Computed values

Nb6InSb (Pm-3) by r²SCAN -> shear modulus 46 GPa, Young's modulus 128 GPa